{"compound": "Re4S3Se4Te", "space_group": "Cm", "method": "PBE+D3(BJ)", "volume of the unit cell [Å³]": 463.2, "number of atoms in the cell": 24}
{"compound": "tetragonal ZnCu₂I₄", "space_group": "No. 111", "method": "HSE", "unit cell volume (Z = 1) [Å³]": 225.3, "volume per atom [Å³]": 32.18}
{"compound": "Fe3Ni2", "space_group": "C2/m", "method": "EAM (force field)", "unit-cell volume (10 atoms) [Å³]": 111.1, "volume per atom [Å³]": 11.11}
{"compound": "triclinic TcMoW₂TaO₁₅", "space_group": "No. 2", "method": "r²SCAN", "cell volume [Å³]": 575.6, "number of atoms in the cell": 40}